Computed values

Calculations on Cu$_{2}$O (dicopper oxide) (Pn$\bar{3}$m, #224) with PBEsol+D3(BJ) yield a conventional cell volume of 74.70 Å³, a number of formula units Z of 2 and a volume per atom of 12.45 Å³.

With PET-OMat-S (machine-learned potential), we obtain for CrTaO$_{4}$ (chromium tantalate) (Pmn2$_{1}$, #31) a unit cell volume (Z = 2) of 150.8 Å³.

With DFT (r2SCAN), we obtain for HfNiP (Pnma) a volume of the unit cell (Z = 4) of 164.4 Å³.

With DFT (r2SCAN), we obtain for KCl$_{3}$ (potassium trichloride) (P4/mmm, #123) a cell volume (Z = 1) of 128.3 Å³.